Simulation summary

Formula & Space group & Theory & Result \\
\hline
LaNiO6Te & C2, #5 & r²SCAN+U and HSE06 & wavenumber of the highest-lying longitudinal polar phonon 741 cm⁻¹ \\
AsCdPSi & I2_12_12_1, #24 & PET-OMat-S+D3(BJ) (machine-learned potential) & bulk modulus B_0 73 GPa \\
Ag5BaIn & I-4m2, #119 & DFT (r2SCAN) & shear modulus of elasticity 19.9 GPa; Young's modulus 54.2 GPa; Poisson's ratio (μ) 0.36; crystal density 8.56 g/cc; incompressibility K 64.6 GPa; universal anisotropy factor A_U 0.51 \\
Bi2Cs5Rb & P-6m2, #187 & r²SCAN+rVV10 & formation enthalpy -0.51 eV/atom \\
FeInMn7Nb3 & P3m1, #156 & DFT (r2SCAN) & crystal density 8.00 g/cc; signed distance to the hull of all other phases (positive above) 43 meV per atom; cohesive energy 4.09 eV/atom; Fermi-level density of states 0.79 per eV per atom \\
Ca3CoMn2P6Ru3 & F222, #22 & PET-OMat-S (machine-learned potential) & Hill shear modulus 70.07 GPa; E_VRH 164.5 GPa; highest Γ-point phonon frequency of the simulation cell 427.6 cm⁻¹; enthalpy of mixing ΔH_mix from the I-4m2 end members CaMnRuP2 and CaCoRuP2 -7.635 meV per atom; VRH Poisson's ratio 0.174; v_L (polycrystal) 5.668 km s⁻¹ \\
Sr(SCN)2 (strontium thiocyanate) & C2/c, #15 & r²SCAN shifted to the HSE06 gap & n_∞ 1.91; high-frequency relative permittivity 3.66; refractive index at 589 nm 1.97; birefringence in the long-wavelength limit 0.455; birefringence at 589 nm 0.505; Abbe number 24 \\
As4La2Ni3Rh & P-4m2, #115 & DFT (r2SCAN) & saturation magnetic polarisation J_s 0.076 T; Fermi-level spin polarization -11 % \\